compound & space group & method & ΔE relative to P41212 [meV/atom] \\
\hline
β-cristobalite SiO$_2$ & Fd$\bar{3}$m & CHGNet 0.3.0 (machine-learned potential) & 6.37 \\